Computed values

Co2Fe7Lu3 [R-3m] / r2SCAN / volume of the unit cell (hexagonal axes, Z = 3): 535.0 Å³
Al7Ta4Hf2 [R-3m] / r2SCAN / conventional cell volume (hexagonal axes): 653.2 Å³ / number of formula units Z: 3
Ga2AsP [Cm] / PBEsol / conventional cell volume: 341.2 Å³ / number of formula units Z: 4
SnCd2S2Se [P3m1] / PET-OMat-S (machine-learned potential) / unit cell volume: 139.2 Å³ / number of atoms in the cell: 6
MgHg2O3 [Cmc21] / AM05 / conventional cell volume: 363.0 Å³ / number of formula units Z: 4
IrCuS2 [P2_1/m] / PET-OMat-S (machine-learned potential) / unit cell volume (Z = 2): 149.5 Å³
Pt5PdB4 [C2] / PBEsol / cell volume (Z = 2): 241.1 Å³
Hg3CdSe3Te [R3m] / PBEsol / unit cell volume (hexagonal axes): 721.5 Å³ / number of formula units Z: 3 / volume per atom: 30.06 Å³